At the r2SCAN+rVV10 level, NiPSe3 (space group R-3, rhombohedral) shows an E_above_hull of 0.0 meV per atom, an E_coh of 3.59 eV atom⁻¹ and a crystal density of 5.07 g/cc. At the r2SCAN+U level, FeBiO4 (space group I4_1/a, tetragonal) shows an E_above_hull of 126 meV per atom, a crystal density of 7.93 g/cc and a formation energy per atom including spin-orbit coupling of -1.101 eV atom⁻¹. At the r2SCAN+rVV10 level, C12H17KO (space group P2_1, monoclinic) shows an E_above_hull of 79 meV per atom, an E_coh of 4.62 eV atom⁻¹ and a crystal density of 1.24 g/cc. At the r2SCAN+rVV10 level, C12H14N2O (space group P-1, triclinic) shows an E_above_hull of 160 meV per atom, an E_coh of 4.87 eV atom⁻¹ and a crystal density of 1.35 g/cc. According to r2SCAN+rVV10, CuDyBaTe3 (space group Cmcm, orthorhombic) (remark: 4f levels left out) has an E_above_hull of 0.0 meV per atom, a crystal density of 6.72 g/cc and a formation energy per atom including spin-orbit coupling of -1.465 eV atom⁻¹. At the r2SCAN+rVV10 level, NaKCsAs (space group P-3m1, trigonal) shows an E_above_hull of 0.0 meV per atom, an E_coh of 1.98 eV atom⁻¹ and a crystal density of 3.16 g/cc. According to r²SCAN, NbZnLaBaO6 (space group P1, triclinic) has an E_above_hull of 42 meV per atom, an E_coh of 6.09 eV atom⁻¹ and a crystal density of 6.65 g/cc. At the r2SCAN+rVV10 level, CrAuTe2 (space group R-3m, rhombohedral) shows an E_above_hull of 83 meV per atom, an E_coh of 3.37 eV atom⁻¹, a crystal density of 7.54 g/cc and a formation energy per atom including spin-orbit coupling of -0.201 eV atom⁻¹.